formula	symmetry	theory	reflectance (450 nm) [%]	reflectance (550 nm) [%]	reflectance (633 nm) [%]	reflectance (650 nm) [%]
Ag12Zn3Ga	P4/mmm	DFT-r2SCAN	80	84	85	86
VCoNiZn	F-43m	DFT-r2SCAN	64	56	59	60
PdTe5	P2/m	r2SCAN+rVV10	73	74	77	77
La2IrAu3Al4	P-4m2	DFT-r2SCAN	51	50	53	55
CaScSb	I4/mmm	r2SCAN+rVV10	40	32	26	25
HfZrPd4Al2	P-6m2	DFT-r2SCAN	48	41	33	31
MgRh4Ir	C2/m	DFT-r2SCAN	72	74	76	77
Y4SnGe2	I-42d	DFT-r2SCAN	38	46	47	47